* CsVF6 (R-3m): r2SCAN mean Bader basin volume (Cs) 36.0 Å³, mean Bader basin volume (V) 5.7 Å³, mean Bader basin volume (F) 16.1 Å³
* C10H8Cl2I2N2Pt (C2/c): r²SCAN+rVV10 mean Bader basin volume (N) 11.8 Å³, mean Bader basin volume (H) 5.8 Å³, mean Bader basin volume (Pt) 22.3 Å³, mean Bader basin volume (C) 10.5 Å³, mean Bader basin volume (I) 41.8 Å³, mean Bader basin volume (Cl) 30.1 Å³
* Nb7Ir6 (R-3m): r2SCAN mean Bader basin volume (Nb) 14.6 Å³, mean Bader basin volume (Ir) 18.7 Å³
* MgAu2Ga2 (P63/mmc): r2SCAN mean Bader basin volume (Mg) 6.5 Å³, mean Bader basin volume (Au) 28.8 Å³, mean Bader basin volume (Ga) 17.0 Å³
* MgAg3Zn4 (Immm): r2SCAN mean Bader basin volume (Mg) 5.9 Å³, mean Bader basin volume (Ag) 20.4 Å³, mean Bader basin volume (Zn) 14.7 Å³
* RbTc2F11 (Ibam): r2SCAN mean Bader basin volume (Rb) 27.3 Å³, mean Bader basin volume (Tc) 9.3 Å³, mean Bader basin volume (F) 15.7 Å³
* Y5Ir2Zn (I4/mcm): r2SCAN mean Bader basin volume (Y) 18.7 Å³, mean Bader basin volume (Ir) 33.5 Å³, mean Bader basin volume (Zn) 36.8 Å³
* Cu3AuS2 (P1): r2SCAN mean Bader basin volume (Cu) 13.8 Å³, mean Bader basin volume (Au) 24.3 Å³, mean Bader basin volume (S) 19.8 Å³
* Ti3Ir4In (P4/mmm): r2SCAN mean Bader basin volume (Ti) 8.9 Å³, mean Bader basin volume (Ir) 20.4 Å³, mean Bader basin volume (In) 14.1 Å³
* Ba5Bi2O2 (C2/m): r²SCAN+rVV10 mean Bader basin volume (Ba) 29.9 Å³, mean Bader basin volume (Bi) 61.7 Å³, mean Bader basin volume (O) 17.4 Å³
* InAlF4 (I4/mcm): r2SCAN mean Bader basin volume (In) 25.6 Å³, mean Bader basin volume (Al) 3.0 Å³, mean Bader basin volume (F) 13.4 Å³
* Y3RhC4 (Immm): r2SCAN mean Bader basin volume (Y) 13.8 Å³, mean Bader basin volume (Rh) 17.8 Å³, mean Bader basin volume (C) 13.1 Å³